First-principles data

When ScMoO3 (#161) is calculated with r2SCAN+U, the volume of the conventional unit cell (hexagonal axes, 30 atoms) is 357.0 Å³ and the volume per atom is 11.90 Å³.
We ran DFT-PBEsol on La4Te3S (#166) and found that its unit cell volume (hexagonal axes) is 730.1 Å³, its number of atoms in the cell is 24 and its volume per atom is 30.42 Å³.
We ran MACE-MPA-0 (machine-learned potential) on HfSi3O8 (C2) and found that its unit cell volume is 424.9 Å³, its number of formula units Z is 2 and its volume per atom is 17.70 Å³.
We ran PET-OMat-S (machine-learned potential) on Fe2Rh5Pt (I4/mmm) and found that its unit-cell volume (16 atoms) is 214.3 Å³.
When Ti3AlN (#221) is calculated with DFT (r2SCAN), the unit cell volume (5 atoms) is 69.50 Å³.
When C6H4BrNO (#4) is calculated with r2SCAN+D3(BJ), the unit cell volume (26 atoms) is 308.6 Å³ and the volume per atom is 11.87 Å³.
When Y6MgAl3 (#11) is calculated with DFT (r2SCAN), the cell volume V (Z = 2) is 521.4 Å³.
When LiHf2Cl6 (#162) is calculated with BLYP, the unit cell volume (Z = 1) is 207.9 Å³.
When RbP (#19) is calculated with DFT (r2SCAN), the cell volume (Z = 8) is 501.0 Å³ and the volume per atom is 31.31 Å³.
We ran DFT (r2SCAN) on InGaN2 (#156) and found that its cell volume V (4 atoms) is 53.80 Å³.
When ZrTaC2 (#59) is calculated with MACE-MPA-0 (machine-learned potential), the conventional cell volume (8 atoms) is 96.30 Å³.
When B4Te3SeS4 (#1) is calculated with r2SCAN+D3(BJ), the cell volume is 303.6 Å³, the number of formula units Z is 1 and the volume per atom is 25.30 Å³.
We ran DFT (r2SCAN) on K3SbS4 (#217) and found that its conventional cell volume (Z = 2) is 465.1 Å³.
We ran hybrid DFT (HSE06) on Au2NiSn (#129) (remark: doubtful: it relaxed to a cell whose proportions differ from the given one's by over 8%) and found that its unit cell volume is 132.6 Å³ and its number of formula units Z is 2.
When W4Ta3Mo (#6) is calculated with DFT-PBE, the cell volume V is 137.6 Å³ and the number of atoms in the cell is 8.
When CaCeN2 (I41/amd) is calculated with DFT (r2SCAN), the conventional cell volume is 249.9 Å³, the number of formula units Z is 4 and the volume per atom is 15.62 Å³.